At the LDA level, C15 Fe2Zr shows a unit cell volume of 313.2 Å³, a number of formula units Z of 8 and a volume per atom of 13.05 Å³.